Computed values

Within r²SCAN, Cs₃Hg₂F₉ in P3̄m1 is found to have a magnetic moment of 0.00 Bohr magnetons per atom.

Hf₃Sn in Pm3̄m was studied in r²SCAN, where its magnetic moment equals 0.00 Bohr magnetons per atom.

Within r²SCAN, UFeSi in Pnma (remark: the magnetic order is undecided) is found to have a magnetic moment of 0.18 Bohr magnetons per atom.

CsSrVBr₆ in P312 was studied in r2SCAN+U+rVV10, where its magnetic moment equals 0.22 Bohr magnetons per atom.

Within HSE06+D3, InI (indium(I) iodide) in Cmcm is found to have a magnetic moment of 0.00 Bohr magnetons per atom.

Within r²SCAN, AcCuIO₆ in C2 is found to have a magnetic moment of 0.11 Bohr magnetons per atom.

LiFeBr4 in Cmmm was studied in LDA, where its magnetic moment equals 0.00 Bohr magnetons per atom.

Within r2SCAN+U, Ni₄Mo₄O₁₇(O₂) in P1 is found to have a magnetic moment of 0.00 Bohr magnetons per atom.